Calculated properties

With DFT-r2SCAN, we obtain for Ba2PdZn6Al in R-3m a principal component of the electric field gradient at the aluminum site of 0.88 ×10²¹ V/m², an EFG asymmetry parameter η at the Al site of 0.00, an abs(CQ) for Al of 3.13 MHz and a highest nuclear quadrupole resonance frequency of aluminum of 0.939 MHz.
Calculations on Na2CuSnCl6 in R3 with PET-MAD-S 1.6 (machine-learned potential) yield a lowest optical phonon frequency at Γ (imaginary shown as negative) of 72.11 cm^-1.
Calculations on CaMnHf2Se6 in Fdd2 with DFT-r2SCAN yield a largest site-resolved magnetic moment of 4.42 Bohr magnetons, a spontaneous magnetization of 0.00 T and an energy change from FM to the most stable non-FM ordering of -2 meV per magnetic atom.
With r2SCAN+D3(BJ)-ATM, we obtain for K2Li2ZrTe4 in C222 a lowest optical phonon frequency at Γ (imaginary shown as negative) of 35.51 cm^-1, an orientationally averaged electronic relative permittivity εr,∞ of 4.742 and a n_avg (long-wavelength limit, mean over directions) of 2.178.
Calculations on Ba7Sc7F34 in C2/m with DFT-HSE06 yield a calculated VBM–CBM gap of 0.65 eV.
With DFT-r2SCAN, we obtain for HfTiZnAl in P4mm a product of resistivity and electron mean free path along the least favourable axis of 24.6 ×10⁻¹⁶ Ω m² and a current spin polarization of 10 %.
Calculations on Sr3ThS7 in Imm2 with r2SCAN+rVV10 shifted to the HSE06 gap yield a calculated absorption onset relative to the band gap of 0.88 eV, a direct absorption edge (α = 10 μm⁻¹) of 4.14 eV, a 589 nm absorption coefficient due to k-conserving transitions of 0.00 per μm and a theoretical maximum power conversion efficiency of a 0.5 μm thick solar cell from direct absorption of 1.5 %.
Calculations on the (10-10) facet of Li2PaBr6 in P-31m (slab: large) with the study of adsorption in HSE06 (starting from r2SCAN+rVV10's structures) yield a ΔE_ads(CO) at the HSE06 level of -0.25 eV.
Calculations on LaHfSbO6 in P312 with DFT-HSE06 yield a net magnetization of 0.00 μB per atom.
Calculations on Na2Cd(SO4)2·4H2O in P21/c with DFT-r2SCAN yield an electron density-of-states effective mass of 0.58 m_e, an effective density of states at the conduction band edge at 300 K of 1.1e+19 per cm³, a gap to the next-higher conduction band of 0.93 eV, an effective mass of holes of 17 m_e, a hole density-of-states effective mass of 18 m_e and a valence-band effective DOS at 300 K of 1.9e+21 per cm³.
With r2SCAN+U, we obtain for MnTi2SbO8 in Cmmm a rigidity modulus of 91.3 GPa, a Young's modulus of 238 GPa, a transverse contraction ratio of 0.30, a ρ_calc of 5.11 g/cm^3, a modulus of hydrostatic compression of 199 GPa and an AU of 2.1.
With r2SCAN+rVV10, we obtain for Cs2CaEuBi2 in P-4m2 (for T = 300 K) a lattice thermal conductivity (kL) of 1.1 W/m·K, a lattice thermal conductivity κl in the absence of isotopic disorder of 1.1 W/m·K, a polycrystalline lattice thermal conductivity (100 nm grain size) of 0.77 W/m·K, a lattice thermal diffusivity (D_lat) of 1.2 mm²/s, a heat capacity at constant volume (Cv) of 0.89 MJ/(m³ K) and a heat-capacity-weighted anharmonic linewidth (% of frequency) of 1.8.